* Fr2NaMnAs2 [Ibam]: r²SCAN+rVV10 magnitude of the spin contribution to the manganese magnetic moment in the presence of SOC 3.93 Bohr magnetons, net μ_spin (SOC) 4.00 μB per formula unit
* CuNiPuO6 [P42nm]: r²SCAN+U magnitude of the spin contribution to the copper magnetic moment in the presence of SOC 0.91 Bohr magnetons, magnitude of the spin contribution to the nickel magnetic moment in the presence of SOC 1.51 Bohr magnetons, magnitude of the spin contribution to the plutonium magnetic moment in the presence of SOC 1.20 Bohr magnetons, magnitude of the spin contribution to the oxygen magnetic moment in the presence of SOC 0.18 Bohr magnetons, net μ_spin (SOC) 0.99 μB per formula unit
* CaLaPuO₆ [P-31c]: r²SCAN+U magnitude of the spin contribution to the plutonium magnetic moment in the presence of SOC 1.14 Bohr magnetons
* TiMnSn [P6₃/mmc]: r²SCAN magnitude of the spin contribution to the titanium magnetic moment in the presence of SOC 1.30 Bohr magnetons, magnitude of the spin contribution to the manganese magnetic moment in the presence of SOC 3.58 Bohr magnetons, net μ_spin (SOC) 2.02 μB per formula unit